DFT results

Q: What does r²SCAN give for SrAl2H8 (C2/m)?
A: The volume of the conventional unit cell (22 atoms) is 262.0 Å³.

Q: What does r2SCAN+D4 give for In$_3$Al$_3$P$_5$Sb (Cm, No. 8)?
A: The volume of the conventional unit cell is 580.0 Å³ and the number of formula units Z is 2.

Task: estimate the SevenNet-l3i5 (machine-learned potential) result for Mg$_2$ScTaO$_6$ (P4/mmm, No. 123).
Answer: volume of the conventional unit cell 127.6 Å³ and number of formula units Z 1

Task: estimate the r²SCAN result for RbNaZn2As2 (P-3m1).
Answer: volume of the conventional unit cell (6 atoms) 148.5 Å³

Task: estimate the PET-MAD-S 1.6 (machine-learned potential) result for TiZn$_2$Si (C2/m, No. 12).
Answer: volume of the conventional unit cell 112.6 Å³, number of formula units Z 2 and volume per atom 14.08 Å³

Task: estimate the LAK result for Ge$_2$Sn$_3$C$_3$ (Pm, No. 6).
Answer: volume of the conventional unit cell (Z = 1) 149.7 Å³ and volume per atom 18.71 Å³

Task: estimate the MACE-MPA-0 (machine-learned potential) result for Ti$_6$IrCu (Pm-3, No. 200).
Answer: volume of the conventional unit cell (Z = 1) 123.5 Å³

Q: What does PBEsol give for In$_2$GaAl$_2$Sb$_5$ (Imm2, No. 44)?
A: The volume of the conventional unit cell is 622.2 Å³ and the number of atoms in the cell is 20.

Q: What does PBE give for Ga$_3$Al$_2$PSb$_4$ (Cm, No. 8)?
A: The volume of the conventional unit cell is 560.8 Å³ and the number of formula units Z is 2.

Task: estimate the PET-OMAD-S (machine-learned potential) result for AlAg2 (I4/mmm).
Answer: volume of the conventional unit cell (Z = 2) 96.09 Å³

Q: What does PW91 give for SnSi$_2$GeO$_8$ (C2, No. 5)?
A: The volume of the conventional unit cell is 356.8 Å³ and the number of formula units Z is 2.

Q: What does SevenNet-0 (machine-learned potential) give for InGa3Sb3As (Pmm2)?
A: The volume of the conventional unit cell is 238.5 Å³ and the number of formula units Z is 1.

Q: What does MACE-MPA-0 (machine-learned potential) give for Na$_3$Ca$_3$P$_2$Sb (P-62m, No. 189)?
A: The volume of the conventional unit cell (Z = 1) is 224.0 Å³ and the volume per atom is 24.89 Å³.

Q: What does vdW-DF-cx give for MnP-type platinum monosilicide?
A: The volume of the conventional unit cell (Z = 4) is 120.3 Å³.

Task: estimate the PET-OMat-S (machine-learned potential) result for Cs$_2$InBiBr$_5$Cl (I4mm, No. 107).
Answer: volume of the conventional unit cell 846.6 Å³ and number of atoms in the cell 20

Q: What does PET-OMat-S (machine-learned potential) give for EuZn$_2$GaSi (I4mm, No. 107)?
A: The volume of the conventional unit cell (Z = 2) is 190.6 Å³.

Q: What does r²SCAN give for ScFe$_4$As$_2$ (P4$_2$/mnm, No. 136) (remark: doubtful)?
A: The volume of the conventional unit cell is 202.2 Å³ and the number of atoms in the cell is 14.

Task: estimate the PBEsol result for Mg$_5$Zn (P4/mmm, No. 123).
Answer: volume of the conventional unit cell 125.2 Å³ and number of formula units Z 1

Task: estimate the r²SCAN result for Cu$_2$ZnI$_4$ (I-42m, No. 121).
Answer: volume of the conventional unit cell 439.2 Å³ and number of atoms in the cell 14

Q: What does PBEsol give for Cr$_2$FeGaN (P4/mmm, No. 123)?
A: The volume of the conventional unit cell (5 atoms) is 53.00 Å³.

Task: estimate the HSE06 result for PdAg$_4$Zn$_4$ (I4/mmm, No. 139).
Answer: volume of the conventional unit cell 286.5 Å³, number of atoms in the cell 18 and volume per atom 15.92 Å³

Q: What does PBEsol give for AgMg$_3$Zn$_2$ (Amm2, No. 38)?
A: The volume of the conventional unit cell is 209.0 Å³, the number of atoms in the cell is 12 and the volume per atom is 17.41 Å³.

Q: What does PET-OMat-S (machine-learned potential) give for CaMgMnGa$_2$ (P4/mmm, No. 123)?
A: The volume of the conventional unit cell is 107.1 Å³, the number of formula units Z is 1 and the volume per atom is 21.42 Å³.

Task: estimate the r²SCAN result for Al2AsP (P4/mmm).
Answer: volume of the conventional unit cell 68.41 Å³ and number of formula units Z 1